DFT results

We ran r2SCAN on LaAg2Ga (Amm2) and found that its permittivity at 633 nm (ε1) is -5.4 and its permittivity at 633 nm (ε2) is 21.

We ran r2SCAN on hexagonal InRh2Ba (#194) and found that its permittivity at 633 nm (ε1) is 4.2 and its permittivity at 633 nm (ε2) is 12.

We ran r2SCAN on tetragonal CuPtNiTa (#119) and found that its permittivity at 633 nm (ε1) is 17 and its permittivity at 633 nm (ε2) is 25.

When CaCuZn (C2/m) is calculated with r2SCAN, the permittivity at 633 nm (ε1) is -12 and the permittivity at 633 nm (ε2) is 17.

When Pd2Pt4Ag (C2/m) is calculated with r2SCAN, the permittivity at 633 nm (ε1) is -21 and the permittivity at 633 nm (ε2) is 21.

When tetragonal ZnCoSr2N (#123) is calculated with r2SCAN, the permittivity at 633 nm (ε1) is 0.31 and the permittivity at 633 nm (ε2) is 9.5.

We ran r2SCAN on Ni8Ge2B3 (Pmmn) and found that its permittivity at 633 nm (ε1) is -2.2 and its permittivity at 633 nm (ε2) is 25.

When cubic Ir7Zr (#225) is calculated with r2SCAN, the permittivity at 633 nm (ε1) is -13 and the permittivity at 633 nm (ε2) is 31.